Calculated properties

crystal	space group	theory	volume of the unit cell (24 atoms) [Å³]
Zn$_3$Mg$_3$Ni$_4$Sr$_2$	Cmmm	BLYP	468.3